Calculated properties

With DFT-r2SCAN, we obtain for CaCuTeO₅ [#15] a conduction-band effective mass at 16° from the a axis of 3.7 m0, an electron effective mass me* at 16° from the (001) normal of 7.7 m0 and an electron effective mass along the b axis of 8.2 m0. Calculations on BaCaAg2As2 [P-3m1] with r2SCAN+rVV10 yield an in-plane (ab) electron effective mass of 0.25 m0 and an electron m* (∥ c) of 1.4 m0. Calculations on CoSiO₃ [#61] with r2SCAN+U yield an effective electron mass in the a direction of 13 m0. With r2SCAN+rVV10, we obtain for C₂H₅ClN₆PbS [#14] an electron effective mass along the b axis of 2.6 m0, an electron effective mass me* at 2° from the (001) normal of 3.0 m0 and a conduction-band effective mass at 2° from the a axis of 7.1 m0. With DFT-r2SCAN, we obtain for Ba₅Nb₄O₁₅ (barium niobium oxide) [#164] an in-plane (ab) electron effective mass of 1.1 m0 and an electron m* (∥ c) of 15 m0. With DFT-r2SCAN, we obtain for Sn₃B₄O₉ [#14] an electron effective mass along the b axis of 1.0 m0, an effective electron mass at 2° to the c direction of 1.1 m0 and an effective mass of conduction electrons along a direction inclined 2° to the reciprocal lattice vector a* of 3.6 m0. With DFT-r2SCAN, we obtain for CdSO3-II [P21/c] an effective mass of electrons normal to the (100) plane of 0.73 m0, an electron effective mass along the b axis of 1.1 m0 and an electron m* (∥ c) of 1.6 m0. Calculations on Cs₂MgBr₃Cl [#71] with r2SCAN+rVV10 yield an electron effective mass along the b axis of 0.36 m0, an effective electron mass in the a direction of 0.39 m0 and an electron m* (∥ c) of 0.43 m0. Calculations on LiMnPO₄ [#63] with r2SCAN+U yield an effective electron mass in the a direction of 0.45 m0, an electron effective mass along the b axis of 0.56 m0 and an electron m* (∥ c) of 0.61 m0. With r2SCAN+rVV10, we obtain for Rb₃Y₂BiSe₆ (rubidium yttrium bismuth selenide) [#12] an electron effective mass me* at 10° from the (001) normal of 0.63 m0, an electron effective mass along the b axis of 0.81 m0 and a conduction-band effective mass at 10° from the a axis of 0.92 m0. With DFT-r2SCAN, we obtain for K₆LiFe₂₄S₂₆Cl [#25] an electron effective mass along the b axis of 4.8 m0 and an effective electron mass in the a direction of 6.2 m0. With r2SCAN+rVV10, we obtain for SrAsSe₂F [#129] an in-plane (ab) electron effective mass of 0.095 m0 and an electron m* (∥ c) of 12 m0.